DFT results

r²SCAN gives ordered Ga0.25Al0.75N in Cm, monoclinic a C11 of 373 GPa, a C12 of 111 GPa, a C13 of 125 GPa, a C22 of 397 GPa, a C23 of 128 GPa and a C33 of 374 GPa.

r²SCAN predicts that Pd5CdAs (palladium cadmium arsenide) in P4/mmm, tetragonal has a total magnetic moment per atom of 0.00 Bohr magnetons per atom.